Computed values

CaGeIrO5 [No. 15] | DFT-r2SCAN | unit cell volume (Z = 4): 387.8 Å³
Y2OBr2 [No. 12] | vdW-DF3-opt2 | conventional cell volume: 503.2 Å³ | number of atoms in the cell: 20
GeZrO3 [No. 38] | DFT-r2SCAN | conventional cell volume (Z = 2): 141.8 Å³
Sr2UVO6 [No. 14] | r2SCAN+U | unit cell volume (20 atoms): 275.0 Å³
SrCdBiF [No. 129] | SevenNet-l3i5 (machine-learned potential) (remark: doubtful: it relaxed to a cell whose proportions differ from the given one's by over 8%) | unit-cell volume (8 atoms): 208.3 Å³ | volume per atom: 26.04 Å³
ZrNi2As2 [No. 139] | DFT-r2SCAN | unit cell volume: 149.9 Å³ | number of atoms in the cell: 10 | volume per atom: 14.99 Å³
Cu5Sb [C2/m] | SevenNet-0 (machine-learned potential) | cell volume V: 163.7 Å³ | number of atoms in the cell: 12 | volume per atom: 13.64 Å³
SrCaZr2O6 [No. 123] | SevenNet-0 (machine-learned potential) | volume of the unit cell (10 atoms): 146.1 Å³